Q: What does r2SCAN meta-GGA give for ScHfAu₄ [C2/m, No. 12]?
A: The heat of formation is -0.77 eV atom⁻¹.

Q: What does SevenNet-l3i5 (machine-learned potential) give for CaCu₂Te₂ [P-3m1, No. 164]?
A: The heat of formation is -0.64 eV atom⁻¹.

Q: What does r2SCAN meta-GGA give for Zn2VN3 [Cmc21]?
A: The heat of formation is -0.59 eV atom⁻¹.

Task: estimate the HSEsol result for K₇Ba₈Nb₈(SH)S₃₁ [P1, No. 1].
Answer: heat of formation -1.54 eV atom⁻¹

Q: What does DFT-LDA give for ZnCdHg₂SeTe₃ [Pmm2, No. 25]?
A: The heat of formation is -0.27 eV atom⁻¹.

Task: estimate the r2SCAN meta-GGA result for Au₂SnSb [Pmn2₁, No. 31].
Answer: heat of formation -0.08 eV atom⁻¹

Q: What does r²SCAN+rVV10 give for C₁₈H₁₆CoN₆O₂S₂ [P-1, No. 2]?
A: The heat of formation is -0.10 eV atom⁻¹.

Task: estimate the r2SCAN meta-GGA result for Cr₄O₂SeS [Pm, No. 6].
Answer: heat of formation -1.26 eV atom⁻¹